## Cu2Ba2O5 (Pna21, orthorhombic)
r2SCAN results
powder d_eff: 14.8 pm/V
largest second-harmonic generation d coefficient for all-parallel polarisations: 34.6 pm/V
Miller's delta: 0.209 pm/V

## cadmium diphosphide (I4122, tetragonal)
r2SCAN results
powder d_eff: 0.00 pm/V
largest second-harmonic generation d coefficient for all-parallel polarisations: 0.00 pm/V

## Be2RbF5 (C2, monoclinic)
r2SCAN results
powder d_eff: 0.07 pm/V
largest second-harmonic generation d coefficient for all-parallel polarisations: 0.11 pm/V
Miller's delta: 0.116 pm/V

## C6H3KN2O4 (Cc, monoclinic)
r2SCAN results
powder d_eff: 0.04 pm/V
largest second-harmonic generation d coefficient for all-parallel polarisations: 0.06 pm/V
Miller's delta: 0.009 pm/V

## SnZn2GeP4 (I-4, tetragonal)
r2SCAN results
powder d_eff: 69.8 pm/V
largest second-harmonic generation d coefficient for all-parallel polarisations: 95.3 pm/V
Miller's delta: 0.079 pm/V

## ScNbIr2Sb2 (Pmn21)
r2SCAN results
powder d_eff: 33.0 pm/V
largest second-harmonic generation d coefficient for all-parallel polarisations: 48.2 pm/V
Miller's delta: 0.010 pm/V

## Ba2Se3S (P1, triclinic)
r2SCAN results
powder d_eff: 2.95 pm/V
largest second-harmonic generation d coefficient for all-parallel polarisations: 6.30 pm/V
Miller's delta: 0.022 pm/V

## Au2CaGeS4 (I222, orthorhombic)
r2SCAN results
powder d_eff: 7.39 pm/V
largest second-harmonic generation d coefficient for all-parallel polarisations: 10.1 pm/V
Miller's delta: 0.051 pm/V